| crystal | symmetry | case | method | result |
|---|---|---|---|---|
| La₈Sb₃I₈ | P-3m1, trigonal | - | r2SCAN | net magnetization 0.10 Bohr magnetons per atom |
| cesium lutetium sulfide (CsLuS₂) | P6₃/mmc, hexagonal | - | HSE06 | calculated smallest direct gap 3.88 eV |
| nickeline (NiAs) | P63/mmc | -1.5% uniaxial strain along [0001] | CHGNet 0.3.0 (machine-learned potential) | lowest zone-center optical phonon frequency (negative if imaginary) 70.82 cm^-1 |
| KSbCl₆ | Fm-3m, cubic | - | r²SCAN+rVV10 | ρ 1.90 g/cm3; decomposition energy ΔE_d (compound minus competing phases) 136 meV per atom; cohesion energy 2.65 eV/atom |
| potassium sodium fluoride (K₃NaF₄) | Pm-3m, cubic | - | r2SCAN | net magnetization 0.00 Bohr magnetons per atom |
| Fr₃Sb₂Cl₉ | R3m, rhombohedral | - | r²SCAN+rVV10 | net magnetization 0.00 Bohr magnetons per atom |
| Mg₂Cd₂TeS₃ | P-4m2, tetragonal | - | r²SCAN+rVV10 | ρ 4.00 g/cm3; cohesion energy 3.36 eV/atom |
| magnesium aluminum germanide (MgAl₂Ge₃) | P2/m, monoclinic | wavelength: 300, thickness: 10 | PBEsol, from the optical spectrum | ω_p,intra 9.98 eV |